Calculated properties

With GGA-PBEsol, we obtain for Zr4CuAu3In4 (space group P-43m) a volume of the conventional unit cell (Z = 1) of 256.5 Å³.
With SevenNet-0 (machine-learned potential), we obtain for Zr2VRu3Si3 (space group Amm2) a volume of the conventional unit cell of 276.2 Å³, a number of atoms in the cell of 18 and a volume per atom of 15.34 Å³.
With GGA-PBE, we obtain for PdNiGe (space group Amm2) a volume of the conventional unit cell (18 atoms) of 250.5 Å³.
Calculations on Mo4V (space group I4/m) with PET-OMat-S (machine-learned potential) yield a volume of the conventional unit cell (10 atoms) of 152.9 Å³ and a volume per atom of 15.29 Å³.
With PET-OMAD-S (machine-learned potential), we obtain for Hf2TiN3 (space group C2/m) a volume of the conventional unit cell of 257.9 Å³ and a number of formula units Z of 4.
With PET-OMat-S (machine-learned potential), we obtain for Ga2NTe (space group R-3m) a volume of the conventional unit cell (hexagonal axes) of 213.1 Å³ and a number of atoms in the cell of 12.
With rVV10, we obtain for BiSbOS2 (space group P4/nmm) a volume of the conventional unit cell (Z = 2) of 218.4 Å³ and a volume per atom of 21.84 Å³.
Calculations on clinopyroxene MgGeO3 (space group C2/c) with rigid-ion Morse (force field) yield a volume of the conventional unit cell (Z = 8) of 464.3 Å³ and a volume per atom of 11.61 Å³.
Calculations on Y3GaO6 (space group R3) with GGA-PBEsol yield a volume of the conventional unit cell (hexagonal axes, 30 atoms) of 388.3 Å³.
Calculations on Sn2PbSi5 (space group Cmm2) with GFN1-xTB (tight binding) yield a volume of the conventional unit cell (Z = 2) of 410.3 Å³.
Calculations on TiWCo4 (space group F-43m) with GGA-PBE yield a volume of the conventional unit cell of 289.9 Å³ and a number of atoms in the cell of 24.
With HSE06+D3, we obtain for UO2F2 (uranyl difluoride) (space group R-3m) a volume of the conventional unit cell (hexagonal axes) of 231.6 Å³, a number of formula units Z of 3 and a volume per atom of 15.44 Å³.
Calculations on Sc2BeBS (space group P-6m2) with r²SCAN yield a volume of the conventional unit cell (5 atoms) of 70.80 Å³ and a volume per atom of 14.16 Å³.
Calculations on Cs2PdClBr3 (space group Amm2) with LDA yield a volume of the conventional unit cell of 508.7 Å³ and a number of formula units Z of 2.
With r2SCAN+rVV10, we obtain for BiTe2O5Br (space group P4/mmm) a volume of the conventional unit cell of 135.5 Å³ and a number of formula units Z of 1.
Calculations on Sr2CuO2Br2 (space group I4/mmm) with revPBE (remark: it relaxed far from the starting structure) yield a volume of the conventional unit cell (Z = 2) of 382.8 Å³ and a volume per atom of 27.34 Å³.